Computed values

When K$_{2}$Mg$_{2}$Si$_{2}$O$_{7}$ [P$\bar{3}$1m] is calculated with PET-OMAD-S (machine-learned potential), the cell volume is 147.3 Å³ and the number of atoms in the cell is 13. When Cd$_{2}$Hg$_{2}$Se$_{3}$Te [Pm] is calculated with DFT (PBEsol), the cell volume is 240.2 Å³ and the number of formula units Z is 1. We ran PET-OMat-S (machine-learned potential) on Ta$_{3}$Si$_{3}$C$_{5}$ [Cm] and found that its cell volume (22 atoms) is 238.0 Å³. When the cadmium zirconium titanium oxide Cd$_{8}$Zr$_{3}$TiO$_{16}$ [P2] is calculated with DFT (PBEsol), the cell volume is 388.8 Å³, the number of formula units Z is 1 and the volume per atom is 13.89 Å³.